DFT results

With PBEsol, we obtain for cubic SnP a conventional cell volume (8 atoms) of 167.7 Å³.
Calculations on YHBrI (P63mc, hexagonal) with HSE06+D3 yield a conventional cell volume of 198.6 Å³ and a number of formula units Z of 2.
Calculations on AlGaInAs3 (P3m1, trigonal) with PBEsol yield a conventional cell volume (6 atoms) of 147.1 Å³ and a volume per atom of 24.51 Å³.
With r2SCAN, we obtain for Fe8Zr3Sc (R3m, rhombohedral) a conventional cell volume (hexagonal axes) of 533.5 Å³ and a number of formula units Z of 3.